DFT results

We ran r²SCAN on Rh-site Ir in Al3Mg2Rh (R-3m) (doped with 12.5% iridium) and found that its electronic DOS in a window of about ±0.4 eV centered on the Fermi energy is 0.334 states/eV per atom.
We ran r2SCAN+rVV10 on GaInSSe (P-3m1) and found that its net magnetization is 0.00 μB/atom.
When rock-salt CoO is calculated with r²SCAN, the K0 is 199 GPa. In experiments on it, the bulk modulus is 191 GPa (halite, 298 K, isothermal).
We ran MS-PBEl on Cl2F2Ru (Cmmm) (remark: not the ground state) and found that its maximum local spin moment is 1.525 Bohr magnetons.
We ran r2SCAN with HSE06 band edges on S-site F in SSe2Zn3 (Cc) and found that its (+/-) thermodynamic transition level above the valence band edge is 2.11 eV and its (+/-) thermodynamic transition level below the conduction band edge is 0.56 eV.
We ran r²SCAN on the (11-21) surface of B5CSc3 (P-62m) and found that its surface energy σ is 2.40 J m-2.
We ran r²SCAN on LiLaZn2Ge2 (P-3m1) and found that its zz component of the Li electric-field-gradient tensor in its principal axis system is 0.00 ×10²¹ V/m², its zz component of the La electric-field-gradient tensor in its principal axis system is 1.55 ×10²¹ V/m², its EFG asymmetry (La) is 0.00, its absolute value of eQV_zz/h at the lanthanum nucleus is 7.70 MHz, its highest zero-field quadrupole resonance frequency of the La nuclei is 1.65 MHz and its zz component of the Zn electric-field-gradient tensor in its principal axis system is 4.00 ×10²¹ V/m².
When the (10-12) surface of B4ScV (P6/mmm) is calculated with GGA-PBEsol, the electron work function is 4.23 eV.
We ran r2SCAN+rVV10 on RbGeBr3 (R3m) and found that its VB1–VB2 splitting is 2.32 eV.
When AgF3Fr (I4/mcm) is calculated with r²SCAN, the VB1–VB2 splitting in the spin channel of the VBM is 0.49 eV.
When Cl7Cr2Cs2Rb (I4/mmm) is calculated with HSE, the largest absolute integrated magnetization in any Cr atomic sphere is 3.50 Bohr magnetons.
When BiNiTe (P3m1) is calculated with BEEF-vdW, the volume per atom is 25.3 Å³/atom.
When AlCa2Zn10 (Pnnm) is calculated with r²SCAN, the per-atom electron population of the occupied Zn(3d) states is 10, the EF-referenced center of mass of the occupied Zn 3d partial DOS is -7.77 eV, the per-atom electron population of the occupied Al(3p) states is 3.7 and the EF-referenced center of mass of the occupied Al 3p partial DOS is -3.45 eV.
When AlB4N5 (Imm2) (under biaxial strain of +1% in the (001) plane) is calculated with r²SCAN, the length of lattice vector a is 2.684 Å, the cell length b is 13.53 Å, the unit-cell edge length c is 3.747 Å, the D_calc is 3.423 g/cc, the average nearest-neighbour interatomic distance is 1.599 Å and the distance from boron to the closest atom in its first coordination shell is 1.548 Å.
When amorphous Si26.4Al7Ca5.4O45.9N15.3 is calculated with r2SCAN+rVV10 (remark: a learned potential made the glass; this method failed its lab check; its conductivities tend to be low), the diffuson thermal conductivity (Allen-Feldman) at room temperature is 1.04 W/mK and the thermal diffusivity (300 K) is 0.511 mm²/s.
We ran vdW-DF3-opt2 on SmScO3 (Pnma) and found that its C33 is 286 GPa, its C44 is 85.6 GPa and its C66 is 105 GPa.
When B2Ru5ScV2 (Cmmm) is calculated with r²SCAN, the net magnetization is 0.00 μB/atom.
When CdSbP (I212121) is calculated with PET-OMAD-S (machine-learned potential), the K0 is 39 GPa.
We ran r²SCAN on high-temperature clinoenstatite (MgO3Si) (C2/c) and found that its electron effective mass is 0.45 m0.
We ran r²SCAN on CuO7S2 (P-1) and found that its r.m.s. amplitude of vibration of oxygen parallel to the a axis at 298 K is 0.139 Å, its b-axis RMS displacement of O at 298 K is 0.130 Å and its 298 K rms displacement ⟨u_c²⟩^(1/2) of oxygen atoms is 0.134 Å.
We ran r²SCAN on the neutral W vacancy in MgO5WY (Pbam) (μ_W at the W-rich limit) and found that its defect formation enthalpy ΔHf is 3.17 eV.
When AgBiOSe (P4/nmm) is calculated with r²SCAN, the electron effective mass is 0.21 m0.
We ran r²SCAN on Ni9CuGe2 (P4/mmm) and found that its minimum nickel–germanium bond distance d_min is 2.47 Å, its minimum nickel–copper bond distance d_min is 2.48 Å and its distance between nearest nickel atoms is 2.48 Å.
We ran r²SCAN on BaF6Ge2 (C2/c) and found that its absolute value of eQV_zz/h at the germanium nucleus is 91.0 MHz and its highest zero-field quadrupole resonance frequency of the Ge nuclei is 15.1 MHz.